DFT results

r2SCAN predicts that W5SiB18 (space group P3m1) has a unit cell volume (Z = 1) of 217.4 Å³.
r2SCAN gives O3-NaCoO2 a volume of the unit cell (hexagonal axes, 12 atoms) of 111.3 Å³ and a volume per atom of 9.274 Å³.
Tersoff (force field) predicts that trigonal Si3C (space group #156) has a cell volume (Z = 1) of 57.82 Å³.
PET-OMAD-S (machine-learned potential) predicts that cubic Y6InBiO2 (space group #225) has a volume of the conventional unit cell of 848.0 Å³ and a number of formula units Z of 4.
r2SCAN predicts that tetragonal SbTeO (space group #139) has a volume of the unit cell (Z = 4) of 266.2 Å³.
r2SCAN+SOC gives Ca2MgZnGa4Al2 (space group C222) a unit cell volume (20 atoms) of 399.2 Å³.
PBEsol predicts that LaBiO2S (space group I4mm) has a unit cell volume of 181.1 Å³, a number of atoms in the cell of 10 and a volume per atom of 18.11 Å³.
r2SCAN predicts that trigonal MgYRh2Si2 (space group #164) has a unit-cell volume (6 atoms) of 100.6 Å³.
HSE06 predicts that orthorhombic Ag2SiSeTe2 (space group #36) has a volume of the conventional unit cell of 685.6 Å³ and a number of formula units Z of 4.
PBEsol gives monoclinic AuAgS4 (space group #13) a unit cell volume (12 atoms) of 235.7 Å³.
r2SCAN gives monoclinic ZrMn12 (space group #5) a volume of the conventional unit cell (Z = 2) of 389.2 Å³.
r2SCAN+D3(BJ) gives orthorhombic C3H5F5NNb (space group #33) a volume of the unit cell of 767.3 Å³ and a number of atoms in the cell of 60.